With DFT (r2SCAN), we obtain for LaCu2BiO2Se2 [P4mm] a volume of 17.7 Å³ per atom.

Calculations on C10H15ClCuN2O2S [P-1] with r2SCAN+rVV10 yield a field gradient Vzz (Cu) of -8.25 ×10²¹ V/m², a field gradient's asymmetry (Cu) of 0.02, a quadrupole coupling size (Cu) of 43.9 MHz, a highest NQR line (Cu) of 21.9 MHz, a field gradient Vzz (S) of -19.3 ×10²¹ V/m² and a field gradient's asymmetry (S) of 0.80.

With r2SCAN+rVV10, we obtain for amorphous Hf52Al31Si17 oxide (remark: a learned potential made the glass) an electronic dielectric constant of 3.61 and a static dielectric constant of 12.9.

Calculations on Ir6Zn5Ge [Cmmm] with DFT (r2SCAN) yield a states at Fermi level with spin-orbit coupling of 0.35 per eV per atom.

With DFT (r2SCAN), we obtain for Ti3Pd4Au2 [P-1] a net moment of 0.00 μB per atom.

Calculations on the (11-2) surface plane of MgSc2ON2 [P21/m] with DFT (r2SCAN) yield a surface energy of 1.23 J/m².

With r2SCAN+rVV10, we obtain for chalcopyrite zinc silicon diphosphide [I-42d] a volume of 18.8 Å³ per atom.

With HSE06+D3, we obtain for AgIn2AsTe2 [Cc] a calculated band gap of 0.76 eV.

Calculations on Hf2CSb [R-3m] with DFT (r2SCAN) yield a field gradient Vzz (Sb) of -16.0 ×10²¹ V/m², a field gradient's asymmetry (Sb) of 0.00, a quadrupole coupling size (Sb) of 210 MHz and a highest NQR line (Sb) of 63.1 MHz.

Calculations on Zn_Si in Ag2ZnSiTe4 [I-4] (in the growth environment that most promotes this defect) with r2SCAN+rVV10 with HSE06 band edges yield a formation energy with Fermi level in mid gap of 0.53 eV.

Calculations on Cr2Ti3Sn(PO4)6 [P1] with r2SCAN+U yield a field gradient Vzz (Sn) of -5.65 ×10²¹ V/m² and a field gradient's asymmetry (Sn) of 0.50.

With hybrid DFT (HSE06), we obtain for B on Ge's site next to N on Ge's site in diamond-cubic Ge [Fd-3m] a binding energy (positive if they attract) (B_Ge(-1) + N_Ge(+1) → B_Ge–N_Ge(0)) of 0.07 eV, a binding energy (positive if they attract) (B_Ge(-1) + N_Ge(0) → B_Ge–N_Ge(-1)) of -0.21 eV, a binding energy (positive if they attract) (B_Ge(-1) + N_Ge(-1) + e⁻ → B_Ge–N_Ge(-3)) of -0.44 eV and a binding energy (positive if they attract) (B_Ge(-1) + N_Ge(-1) + 2 e⁻ → B_Ge–N_Ge(-4)) of -0.41 eV.

With r2SCAN+U shifted to the HSE06 gap, we obtain for AgMn6(P3O10)(P2O7)2 [P21/m] a refractive index at long wavelengths of 1.69, an electronic permittivity of 2.85, a refractive index at 589 nm of 1.70, a birefringence at long wavelengths of 0.016, a birefringence at 589 nm of 0.017 and a Abbe number of 64.

Calculations on Gd_Ga in Ga4GeSb2Te [I-42m] (in the growth environment that most promotes this defect) with r2SCAN+rVV10 with HSE06 band edges yield a formation energy with Fermi level at valence band top (charge +2) of 3.40 eV, a formation energy with Fermi level at valence band top (charge +1) of 2.84 eV, a formation energy with Fermi level at valence band top (charge 0) of 2.47 eV, a formation energy with Fermi level at valence band top (charge -1) of 3.76 eV and a formation energy with Fermi level at valence band top (charge -2) of 5.21 eV.

With r2SCAN+rVV10, we obtain for P63mc BeO(10-10) on P4mm PbTiO3(210) a shortest distance across of 1.59 Å and an interface dipole of 0.23 eV.

With DFT (r2SCAN), we obtain for MgGa [I41/a] a phonon energy below which half of the resistivity at 77 K lies of 9.4 meV.

With r2SCAN+SOC, we obtain for ZrGeTe3Se [Cmc21] (remark: The undoped crystal's own electrons and holes change the coefficient by 10 μV/K or more up to 10¹⁸ per cm³ at 600 K and up to 10¹⁹ at 900 K, and the second set's often at heavier doping and lower temperature too. Those values hang on the gap, and on giving electrons and holes the same relaxation time. r2SCAN usually makes a gap too narrow. HSE06 gives these bands a gap of 0.84 eV) a undoped Seebeck coefficient (300 K) of -42 μV/K, a undoped Seebeck coefficient (600 K) of -29 μV/K and a undoped Seebeck coefficient (900 K) of -7 μV/K.

Calculations on InGa3BP5 [R3m] (-2.25% equibiaxial strain in (11-20)) with hybrid DFT (HSE06) yield a lattice constant c of 45.98 Å, a shortest distance from P to its first shell of neighbours of 1.933 Å and a longest distance from P to its first shell of neighbours of 2.485 Å.

With DFT (r2SCAN), we obtain for Mg3Cu2Ga [Fd-3m] a states at the Fermi level of 0.22 per eV per atom.

Calculations on AgBi2IrO8 [Cmmm] with DFT (r2SCAN) yield a calculated band gap of 0.00 eV.

Calculations on N on Se's site in Mg4TeSe2S [P-4m2] with r2SCAN+rVV10 with HSE06 band edges (remark: further charges may be stable) yield a unpaired electrons (charge 0) of 1 and a unpaired electrons (charge -1) of 0.00.

With r2SCAN+rVV10, we obtain for Sr6SbS4 [Cmcm] an electrons outside the atoms per formula unit of 0.32.

With DFT (PBEsol), we obtain for AgCu3In [P-1] a density of states within about 0.2 eV of the Fermi level of 0.297 states/eV per atom.

Calculations on BaAg2SiTe3Se [P1] with r2SCAN+SOC (remark: The undoped crystal's own electrons and holes change the coefficient by 10 μV/K or more up to 10¹⁹ per cm³ at 600 K and up to 10¹⁹ at 900 K, and the second set's often at heavier doping and lower temperature too. Those values hang on the gap, and on giving electrons and holes the same relaxation time. r2SCAN usually makes a gap too narrow. HSE06 gives these bands a gap of 0.55 eV) yield a undoped Seebeck coefficient with scattering by density of states (300 K) of 127 μV/K, a undoped Seebeck coefficient with scattering by density of states (600 K) of 75 μV/K and a undoped Seebeck coefficient with scattering by density of states (900 K) of 61 μV/K.